DFT results

At the DFT-r2SCAN level, ZrTiCSe (P-6m2) shows a unit cell volume (8 atoms) of 119.8 Å³.
According to PET-OMat-S (machine-learned potential), CsBiIn2Br6 (R3) has a conventional cell volume (hexagonal axes) of 1317 Å³ and a number of atoms in the cell of 30.